Computed values

PET-OMat-S (machine-learned potential) predicts that BaAu2BAs (I4mm) has a unit cell volume of 241.8 Å³ and a number of atoms in the cell of 10.

DFT-PBEsol predicts that Ru8Ge (I4/mmm) has a unit cell volume (Z = 2) of 243.4 Å³.

DFT-r2SCAN gives InAl4As2Sb3 (Cm) a unit cell volume of 551.8 Å³ and a number of atoms in the cell of 20.

DFT-PBEsol predicts that Na4H3F (No. 221) has a unit cell volume (Z = 1) of 106.3 Å³.

r2SCAN+rVV10 gives Cs12Ag5BiCuV5Te24 (No. 1) a unit cell volume of 1865 Å³ and a number of formula units Z of 1.

r2SCANh predicts that Lu15AgTi7WO40 (P1) has a unit cell volume (64 atoms) of 897.3 Å³ and a volume per atom of 14.02 Å³.

DFT-HSE06 predicts that ordered Hg0.4Cd0.4Zn0.2Te (No. 119) has a unit cell volume (20 atoms) of 681.2 Å³ and a volume per atom of 34.06 Å³.

DFT-PBEsol gives HfPd4Au4 (No. 139) a unit cell volume of 288.4 Å³ and a number of atoms in the cell of 18.

OFR2 gives MoGaB4 (P6/mmm) (remark: doubtful: it relaxed to a cell whose proportions differ from the given one's by over 8%) a unit cell volume of 60.52 Å³ and a number of atoms in the cell of 6.

DFT-HSE06 gives ordered In0.5GaAl0.5O3 (No. 8) a unit cell volume (20 atoms) of 221.0 Å³.

DFT-r2SCAN gives Zn4BAsO4 (No. 82) a unit cell volume of 236.4 Å³, a number of atoms in the cell of 20 and a volume per atom of 11.82 Å³.

DFT-PBEsol predicts that VCo3Ge3Si (No. 146) has a unit cell volume (hexagonal axes) of 294.1 Å³ and a number of formula units Z of 3.

DFT (LDA) gives MgLaZn2Cd (No. 119) a unit cell volume (10 atoms) of 211.8 Å³.

r2SCANh gives half-Heusler YPtSb a unit cell volume of 283.4 Å³ and a number of atoms in the cell of 12.

PBE0 gives Ba2Te7O16 (C2) a unit cell volume (Z = 2) of 905.0 Å³.

optB88-vdW gives LuMo5 (No. 123) a unit cell volume of 102.5 Å³, a number of atoms in the cell of 6 and a volume per atom of 17.08 Å³.

r2SCAN+rVV10 gives LiCd2AsI2 (I-4m2) a unit cell volume (12 atoms) of 392.4 Å³.

DFT-r2SCAN predicts that CoNiPt2 (P4/mmm) has a unit cell volume (4 atoms) of 53.24 Å³ and a volume per atom of 13.31 Å³.

r2SCAN+U predicts that Fe2Ti8O19 (No. 2) has a unit cell volume of 606.1 Å³ and a number of atoms in the cell of 58.

PBE+D3(BJ) gives Janus SnSSe a unit cell volume (3 atoms) of 72.14 Å³.

r2SCAN-L predicts that WSi (P4/nmm) has a unit cell volume (4 atoms) of 56.51 Å³.

DFT (LDA) gives MnSe (P63/mmc) (remark: not the ground state) a unit cell volume of 61.71 Å³, a number of atoms in the cell of 4 and a volume per atom of 15.43 Å³.

PET-MAD-S 1.6+D3(BJ) (machine-learned potential) gives YHBr2 (No. 194) a unit cell volume of 176.0 Å³ and a number of atoms in the cell of 8.

HSEsol predicts that Cs4Sb2IBrCl10 (No. 65) has a unit cell volume of 2400 Å³ and a number of formula units Z of 4.

GFN1-xTB (tight binding) predicts that SiC (Pmma) (remark: doubtful: it relaxed to a cell whose proportions differ from the given one's by over 8%) has a unit cell volume of 46.22 Å³ and a number of atoms in the cell of 4.

DFT-r2SCAN predicts that Sr8Ag2Ge (No. 8) has a unit cell volume (Z = 2) of 925.1 Å³.

DFT-r2SCAN predicts that Nb2TcH (No. 140) has a unit cell volume of 218.9 Å³ and a number of atoms in the cell of 16.

HISS gives BaZnAg3 (I4mm) a unit cell volume (10 atoms) of 249.4 Å³.

r2SCAN+rVV10 gives Dy2O2S (No. 164) a unit cell volume of 80.85 Å³ and a number of formula units Z of 1.

MS-PBEl predicts that Nb2Au (No. 129) has a unit cell volume of 105.4 Å³ and a number of atoms in the cell of 6.

DFT-r2SCAN gives CuIn2WO4 (No. 10) a unit cell volume of 234.2 Å³, a number of atoms in the cell of 16 and a volume per atom of 14.64 Å³.

DFT (LDA) predicts that Li2AgSb (No. 63) has a unit cell volume (Z = 4) of 303.7 Å³.